formula, space group, theory, remark, result
Li6Cu5AuAs2OCl2, #123, SCAN, -, unit cell volume (Z = 1) 238.5 Å³; volume per atom 14.03 Å³
Cu2HgGeSeS3, #8, r2SCAN, -, unit cell volume (16 atoms) 330.7 Å³
ordered In0.25Ga0.75P0.25As0.75, #156, HSE06, -, volume of the unit cell (8 atoms) 188.9 Å³
NiAs-type NbS, P63/mmc, LDA, -, unit cell volume (4 atoms) 60.51 Å³
Sr2Ca6P, #225, r2SCAN, -, unit-cell volume (Z = 4) 1508 Å³
Pt2Sn3, #194, PBEsol, -, cell volume 213.5 Å³; number of atoms in the cell 10
CdInAlO4, #160, PBEsol, -, cell volume V (hexagonal axes) 256.6 Å³; number of atoms in the cell 21
Co2NiCdN, P4/mmm, PBEsol, -, unit cell volume 54.29 Å³; number of atoms in the cell 5
CrNiSb, P-62m, PET-OMat-S (machine-learned potential), -, cell volume V (Z = 3) 146.6 Å³
W2ZrS5Te, #8, vdW-DF2, -, unit-cell volume (18 atoms) 427.7 Å³
ZrAuCu4, #191, r2SCAN, -, cell volume (6 atoms) 87.12 Å³
WRuN, #119, PBE, -, unit cell volume 143.7 Å³; number of formula units Z 4; volume per atom 11.97 Å³
α-Ta, -, PET-OMAD-S (machine-learned potential), -, unit cell volume 35.33 Å³; number of atoms in the cell 2
YIn2N3, #15, PBEsol, -, unit cell volume 316.1 Å³; number of formula units Z 4
NiTa2Se4, #156, r²SCAN+rVV10, -, unit cell volume 137.7 Å³; number of formula units Z 1
Rb2K3NaI6, #12, r²SCAN+rVV10, -, cell volume V (Z = 2) 1037 Å³
Y7Sc4AsN12, #156, r²SCANh, -, conventional cell volume (Z = 1) 323.0 Å³
CrRu3, #194, r2SCAN, -, cell volume V 107.3 Å³; number of formula units Z 2
CsAsF6, #166, PET-OMAD-S+D3(BJ) (machine-learned potential), -, unit cell volume (hexagonal axes) 414.1 Å³; number of atoms in the cell 24; volume per atom 17.25 Å³
PaVCo2H6, #166, r2SCAN, -, volume of the unit cell (hexagonal axes) 235.5 Å³; number of formula units Z 3; volume per atom 7.850 Å³
SC16 AlAs, -, MACE-MPA-0 (machine-learned potential), -, unit cell volume (16 atoms) 349.0 Å³; volume per atom 21.81 Å³
AgSe, #12, LDA, doubtful: it relaxed to a cell whose proportions differ from the given one's by over 8%, cell volume (Z = 4) 155.0 Å³
Ta2Nb3MoC6, #156, r2SCAN, -, cell volume V 132.6 Å³; number of formula units Z 1; volume per atom 11.05 Å³
Au4PbBi, #216, MACE-MPA-0 (machine-learned potential), -, unit cell volume (Z = 4) 538.7 Å³; volume per atom 22.45 Å³
Ag2InBiCl6, #146, r2SCAN, -, "cell volume (hexagonal axes, 30 atoms) 847.7 Å³"
GdAlO3, #167, r2SCAN, -, conventional cell volume (hexagonal axes) 308.7 Å³; number of formula units Z 6
Na2FeO3, Cmc21, r2SCAN, -, unit cell volume 334.1 Å³; number of formula units Z 4
MgCd2Zn5O8, #156, PET-OMat-S+D3(BJ) (machine-learned potential), -, cell volume V 210.1 Å³; number of formula units Z 1; volume per atom 13.13 Å³
B2 NiAl, Pm-3m, PBEsol, -, conventional cell volume (Z = 1) 23.46 Å³
ZB InAs, -, PBE, -, unit cell volume 237.2 Å³; number of atoms in the cell 8; volume per atom 29.65 Å³
Sc2RuOs, #225, r2SCAN, -, cell volume V 262.2 Å³; number of atoms in the cell 16
PdCoSi2, Pmmn, PBEsol, -, unit cell volume (8 atoms) 100.0 Å³; volume per atom 12.50 Å³